Computed values

Compound; Space group; Theory; Result
Sr₂AuSb; #225; r²SCAN; "cell volume V (16 atoms) 490.7 Å³; volume per atom 30.67 Å³"
Ti₂CS; #194; r²SCAN, at 300 K with vibrations; unit-cell volume (8 atoms) 100.7 Å³
Ga₃BSb₄; #160; GGA-PBEsol; "volume of the unit cell (hexagonal axes) 618.1 Å³; number of atoms in the cell 24"
CdCu₂; #139; GGA-PBE; "conventional cell volume (6 atoms) 88.58 Å³; volume per atom 14.76 Å³"
KAuTe; P63/mmc; r²SCAN+rVV10; "volume of the unit cell 182.0 Å³; number of formula units Z 2"
Mn₄Co₅Ni; #123; GGA-PBEsol; "volume of the unit cell 109.4 Å³; number of atoms in the cell 10"
Ga₃I; #122; r²SCAN+rVV10; "conventional cell volume (Z = 4) 470.4 Å³; volume per atom 29.40 Å³"
InAlSn₂; #123; r²SCAN; "cell volume 98.66 Å³; number of formula units Z 1"
Na₂AgIn₃S₆; #12; PET-OMAD-S+D3(BJ) (machine-learned potential); "cell volume 462.6 Å³; number of atoms in the cell 24"
ZnAl₂SiN₄; #121; BEEF-vdW; conventional cell volume (Z = 2) 169.8 Å³
Ga₃AlBP₅; #160; GGA-PBEsol; unit cell volume (hexagonal axes, Z = 3) 554.0 Å³
Ta₂MoIr; #225; r²SCAN+SOC; cell volume (Z = 4) 259.9 Å³
Sn₂Ge₄SiC; #42; GGA-PBEsol; "unit cell volume 696.2 Å³; number of atoms in the cell 32"
BaAg₄In₂; #140; r²SCAN; "conventional cell volume (Z = 4) 663.0 Å³; volume per atom 23.68 Å³"
GaAl₃N₃As; #156; PET-OMAD-S (machine-learned potential); "conventional cell volume 104.6 Å³; number of formula units Z 1"
IrPt; R-3m; r²SCAN; "volume of the conventional unit cell (hexagonal axes, Z = 3) 88.74 Å³; volume per atom 14.79 Å³"
Ge3Si3C2; P3m1; PET-OMAD-S (machine-learned potential); "cell volume 138.5 Å³; number of formula units Z 1; volume per atom 17.31 Å³"
YCl₃; #12; MACE-MPA-0 (a learned potential that was trained on PBE), at its own relaxed structure and not DFT's; "unit cell volume 590.4 Å³; number of formula units Z 4"
Ag₄In₃; #139; SOGGA; cell volume V (14 atoms) 267.0 Å³
zinc-blende CuCl; #216; r²SCAN; "unit cell volume 153.8 Å³; number of atoms in the cell 8; volume per atom 19.23 Å³"
Zn₂SeTe; #156; Stillinger-Weber (force field); "volume of the conventional unit cell 409.7 Å³; number of formula units Z 4"
SnPbSTe; R3m; rev-vdW-DF2; "cell volume (hexagonal axes, 12 atoms) 452.2 Å³; volume per atom 37.68 Å³"
CsPbSb; P3m1; GGA-PBEsol; "volume of the conventional unit cell 124.4 Å³; number of atoms in the cell 3"
PbSiGe2; Amm2; GGA-PBEsol; "conventional cell volume 415.4 Å³; number of formula units Z 4"
Zn3BeTe4; I-42m; HSE; "unit cell volume 435.0 Å³; number of formula units Z 2"
Sr₃Mg₂As₄; #12; r²SCAN+rVV10; "volume of the unit cell 472.3 Å³; number of formula units Z 2"
Rb2SrPbSb2; Ibam; r²SCAN+rVV10; "cell volume V 1015 Å³; number of atoms in the cell 24; volume per atom 42.30 Å³"
Eu3(BO3)(PO4); R3m; r²SCAN+rVV10; volume of the conventional unit cell (hexagonal axes, 36 atoms) 474.8 Å³
SnSi₆C₂Ge₅; #160; HSE; "unit cell volume (hexagonal axes) 792.9 Å³; number of formula units Z 3"
Eu₂Y; #194; r²SCAN+rVV10; "cell volume 223.5 Å³; number of formula units Z 2"
Ba₃SnO; #74; r²SCAN; "volume of the conventional unit cell 655.0 Å³; number of atoms in the cell 20; volume per atom 32.75 Å³"
ScPd4Au3; I4/mmm; r²SCAN; "conventional cell volume (16 atoms) 260.3 Å³; volume per atom 16.27 Å³"